2H-SnS2 (P-3m1) by PBEsol+D3(BJ) → volume of the unit cell 63.41 Å³, number of atoms in the cell 3, volume per atom 21.14 Å³
Li2Ba7Pb2P12O40 (P-1) by HSE06 → volume of the unit cell 931.8 Å³, number of formula units Z 1
AlGeTe (R-3m) by r²SCAN+rVV10 → volume of the unit cell (hexagonal axes) 506.0 Å³, number of formula units Z 6, volume per atom 28.11 Å³
lithium cadmium indium selenide (LiCdInSe3) (P1) by PBEsol+D3(BJ) → volume of the unit cell (6 atoms) 153.1 Å³
iron palladium sulfide (FePdS2) (P-6m2) by HSE06 (remark: doubtful) → volume of the unit cell 68.05 Å³, number of atoms in the cell 4, volume per atom 17.01 Å³
Zr4C3N (R-3m) by PBE → volume of the unit cell (hexagonal axes) 309.5 Å³, number of atoms in the cell 24
low cristobalite (SiO2) by BKS (force field) → volume of the unit cell 158.1 Å³, number of formula units Z 4, volume per atom 13.18 Å³
La2NP (P4/nmm) by PBEsol → volume of the unit cell 186.2 Å³, number of atoms in the cell 8
ZnHgC4N4S4 (I-4) by vdW-DF3-opt1 (remark: doubtful: it relaxed to a cell whose proportions differ from the given one's by over 8%) → volume of the unit cell 510.1 Å³, number of formula units Z 2
Zr6NS8O33F9 (P1) by r2SCAN → volume of the unit cell (Z = 1) 1252 Å³, volume per atom 21.96 Å³
Al2AsP (R3m) by PBEsol+D3(BJ) → volume of the unit cell (hexagonal axes) 257.4 Å³, number of formula units Z 3
magnesium zinc oxide (MgZnO2) (Cm) by rigid-ion Morse (force field) → volume of the unit cell 284.3 Å³, number of atoms in the cell 24
NiAs-type VP (P63/mmc) by PET-OMAD-S (machine-learned potential) → volume of the unit cell 51.46 Å³, number of atoms in the cell 4
Cu-In-Bi compound Cu4In3Bi (Cm) by r2SCAN → volume of the unit cell 306.1 Å³, number of formula units Z 2
Co2CuAl4 (I4/mmm) by r2SCAN → volume of the unit cell (Z = 2) 185.8 Å³, volume per atom 13.27 Å³
rubidium rhenium chloride (RbReCl6) (C2/c) by r²SCAN+rVV10 → volume of the unit cell 813.8 Å³, number of formula units Z 4